compound; symmetry; functional; result
TmAlGe (thulium aluminum germanide); Cmcm; DFT-r2SCAN; "44 component of the elastic stiffness tensor in Voigt notation 56.6 GPa; 55 component of the elastic stiffness tensor in Voigt notation 49.3 GPa; 66 component of the elastic stiffness tensor in Voigt notation 87.4 GPa"
NiAu2Ag; Cm; DFT-r2SCAN; average volume per atom 15.8 Å3/atom